Computed values

| Formula | Space group | Functional | Powder SHG coefficient [pm/V] | Maximum SHG coefficient d for parallel pump and harmonic polarizations [pm/V] | Miller coefficient [pm/V] |
|---|---|---|---|---|---|
| GeI2 | No. 186 | r²SCAN | 3.27 | 4.81 | 0.013 |
| BaCaZr2O6 | Imm2 | r²SCAN | 1.45 | 3.12 | 0.037 |